Simulation summary

Pd2B in Pnnm / DFT-r2SCAN / solar absorptance of a flat surface: 46 % / quasi-static Q_LSPR (−ε_1/ε_2) at 633 nm: 0.00 / optical reflectivity at a wavelength of 633 nm: 39 % / visible light transmission (VLT) at 10 nm film thickness: 32 %